Simulation summary

natrochalcite-type NaCo2Mo2O10H3
functional: r2SCAN+U
spacing between the uppermost valence band and the next one of like spin: 0.02 eV

C7H8BrCuNO (space group P-1)
functional: r2SCAN+rVV10
spacing between the uppermost valence band and the next one of like spin: 0.01 eV

NaTlCu2F8 (space group I422)
functional: r²SCAN
spacing between the uppermost valence band and the next one of like spin: 0.00 eV

K3NpBr6 (space group P21/c)
functional: r2SCAN+rVV10
spacing between the uppermost valence band and the next one of like spin: 0.00 eV
E_VBM − E_VBM(opposite spin): 2.21 eV

Ba2ZnF8 (space group C2/m)
functional: r²SCAN
spacing between the uppermost valence band and the next one of like spin: 0.07 eV

Gd4Si3S12 (space group R3c)
functional: r²SCAN
spacing between the uppermost valence band and the next one of like spin: 0.00 eV

NaDyNiWO6 (space group P21)
functional: r2SCAN+U
spacing between the uppermost valence band and the next one of like spin: 0.00 eV

Y2In3NpTe6 (space group C2/m)
functional: r2SCAN+rVV10
spacing between the uppermost valence band and the next one of like spin: 0.95 eV

TlRuBrCl6 (space group P1)
functional: r2SCAN+rVV10
spacing between the uppermost valence band and the next one of like spin: 0.42 eV

K2PbPuBr8 (space group P2/m)
functional: r2SCAN+rVV10
spacing between the uppermost valence band and the next one of like spin: 0.00 eV

Cu2MnSnSe2S2 (space group C2)
functional: r²SCAN
spacing between the uppermost valence band and the next one of like spin: 0.00 eV

Ag2Zn2Cl7 (space group C2/m)
functional: r2SCAN+rVV10
spacing between the uppermost valence band and the next one of like spin: 0.00 eV

CoGaTeO6 (space group C2/c)
functional: r2SCAN+U
spacing between the uppermost valence band and the next one of like spin: 0.00 eV

Eu2TeF2 (space group I4/mmm)
functional: r²SCAN
spacing between the uppermost valence band and the next one of like spin: 0.00 eV
E_VBM − E_VBM(opposite spin): 1.79 eV

Li5MnH8 (space group Cmmm)
functional: r²SCAN
spacing between the uppermost valence band and the next one of like spin: 1.12 eV

Rb2VCl4F (space group P4/mmm)
functional: r2SCAN+U+rVV10
spacing between the uppermost valence band and the next one of like spin: 0.00 eV